| Crystal | Symmetry | Case | Functional | Remark | Result |
|---|---|---|---|---|---|
| hexagonal ZnO(0001)A/trigonal Ho2O2Se(0001) heterojunction | - | - | r²SCAN+rVV10 with HSE06 band edges | 4f levels left out | valence band offset (film relative to the substrate) -1.37 eV; conduction band offset (film relative to the substrate) -1.81 eV |
| Zn2Sn2AsP3(110) surface | #5 | outermost layer a half-occupied layer of Zn, subsurface P, from the bulk band edges | HSE | - | surface electron affinity χ 3.89 eV |
| Fe3Co | #123 | - | phonons alone in PBEsol, with the spins held in order, at 300 K | - | electron mean free path due to electron-phonon scattering at 300 K 24.2 nm; resistivity due to electron-phonon scattering at 300 K 5.39 μΩ·cm |
| Sc3Rh2Ga | #123 | - | r²SCAN | - | N_3d(EF) of Sc in states/(eV·Sc atom) 0.35; N_4d(EF) of Rh in states/(eV·Rh atom) 0.36; N_4s(EF) of Ga in states/(eV·Ga atom) 0.037; N_4p(EF) of Ga in states/(eV·Ga atom) 0.27 |
| NbCoRh | #63 | - | r²SCAN | - | Nb–Co nearest-neighbor distance 2.54 Å; Co–Rh nearest-neighbor distance 2.65 Å |
| Ta2Pt3S8 | #55 | - | r²SCAN | - | atomic volume 20.7 A^3/atom |
| Ba6Sb2AsI3 | #12 | - | r²SCAN+rVV10 | - | energy above the convex hull 3 meV/atom; E_coh 3.89 eV atom⁻¹; volumetric mass density 4.80 g/cm³; E_form (SOC) -1.690 eV atom⁻¹ |
| MgLaAg2 | #166 | - | WC | - | heat of formation -0.26 eV atom⁻¹ |
| CsNa2P | #59 | - | r²SCAN+rVV10 | - | ΔE(VB1–VB2) 0.04 eV |
| YInGa | P3m1 | - | BEEF-vdW | - | density of states N(E) averaged over approximately EF ± 0.2 eV 0.427 states/eV per atom; average vF 6.219 10⁵ m/s |
| TlI3(001) surface | #62 | 9.6-Å-thick slab | GGA-PBEsol | - | calculated energy band gap 1.71 eV |
| C10H16N2O4 | #4 | - | r²SCAN+rVV10 shifted to the HSE06 gap | - | static refractive index n(0) 1.65; ion-clamped dielectric constant 2.71; index of refraction at 589 nm 1.67; zero-frequency electronic birefringence Δn(0) 0.097; birefringence at 589 nm 0.108; reciprocal dispersive power 33 |